DFT results

crystal & case & method & remark & result \\
\hline
glassy Al$_{50}$N$_{50}$ & interstitial C & HSE06 & this method missed its lab check in oxides; a learned potential made the glass & standard deviation of the vertical -2 → -1 trap level above the valence band edge, taken over sites 0.43 eV; standard deviation of the vertical -3 → -2 trap level above the valence band edge, taken over sites 0.50 eV \\
amorphous Zr2Al2O7 & holes trapped by the film itself & HSE06 & this method missed its lab check; a learned potential made the glass; only 2 of 6 sites gave a value & standard deviation of the vertical +2 → +1 trap level above the valence band edge, taken over sites 0.45 eV \\
glassy O$_{60}$Al$_{40}$ & interstitial Ti & HSE06 & this method missed its lab check; a learned potential made the glass & standard deviation of the vertical +3 → +2 trap level above the valence band edge, taken over sites 0.30 eV; standard deviation of the vertical +2 → +3 trap level above the valence band edge, taken over sites 0.48 eV; standard deviation of the vertical +1 → +2 trap level above the valence band edge, taken over sites 0.45 eV; standard deviation of the vertical 0 → +1 trap level above the valence band edge, taken over sites 0.36 eV \\
glassy Al$_{42.86}$O$_{42.86}$N$_{14.29}$ & H substitutional on O & HSE06 & this method missed its lab check in oxides; a learned potential made the glass; only 3 of 6 sites gave a value; often inside a band & standard deviation of the vertical 0 → -1 trap level above the valence band edge, taken over sites 0.24 eV \\
glassy O$_{66.67}$Hf$_{33.33}$ & In substitutional on Hf & HSE06 & this method missed its lab check; a learned potential made the glass & standard deviation of the vertical 0 → -1 trap level above the valence band edge, taken over sites 0.50 eV; standard deviation of the vertical -2 → -1 trap level above the valence band edge, taken over sites 0.47 eV; standard deviation of the vertical -2 → -3 trap level above the valence band edge, taken over sites 0.27 eV; standard deviation of the vertical -3 → -2 trap level above the valence band edge, taken over sites 0.45 eV \\
glassy O$_{60}$Zn$_{20}$Sn$_{20}$ & interstitial Cl & HSE06 & this method missed its lab check; a learned potential made the glass; only 2 of 6 sites gave a value & standard deviation of the vertical 0 → +1 trap level above the valence band edge, taken over sites 0.21 eV; standard deviation of the vertical -1 → 0 trap level above the valence band edge, taken over sites 0.10 eV \\
glassy O$_{62.5}$Al$_{25}$Si$_{12.5}$ & Zn substitutional on Al & HSE06 & this method missed its lab check; a learned potential made the glass; HSE06 spreads holes too much in silica; only 2 of 6 sites gave a value & standard deviation of the vertical -1 → 0 trap level above the valence band edge, taken over sites 0.11 eV \\
amorphous In2O3 & Mg on In's site & HSE06 & this method missed its lab check; a learned potential made the glass; often inside a band & standard deviation of the vertical 0 → -1 trap level above the valence band edge, taken over sites 0.39 eV \\
glassy O$_{57.14}$Al$_{28.57}$Mg$_{14.29}$ & Ti substitutional on Mg & HSE06 & this method missed its lab check; a learned potential made the glass & standard deviation of the vertical +2 → +1 trap level above the valence band edge, taken over sites 0.42 eV; standard deviation of the vertical +1 → +2 trap level above the valence band edge, taken over sites 0.29 eV; standard deviation of the vertical 0 → +1 trap level above the valence band edge, taken over sites 0.33 eV \\
glassy O$_{66.67}$Hf$_{16.67}$Si$_{16.67}$ & Pb substitutional on Hf & HSE06 & this method missed its lab check; a learned potential made the glass; only 3 of 6 sites gave a value & standard deviation of the vertical +1 → 0 trap level above the valence band edge, taken over sites 0.23 eV \\
glassy O$_{75}$W$_{25}$ & Ce substitutional on W & HSE06 & this method missed its lab check; a learned potential made the glass; often inside a band & standard deviation of the vertical -2 → -3 trap level above the valence band edge, taken over sites 0.13 eV \\
glassy Si$_{40}$N$_{40}$O$_{20}$ & H substitutional on O & HSE06 & this method missed its lab check in oxides; a learned potential made the glass & standard deviation of the vertical 0 → +1 trap level above the valence band edge, taken over sites 0.54 eV; standard deviation of the vertical 0 → -1 trap level above the valence band edge, taken over sites 0.58 eV \\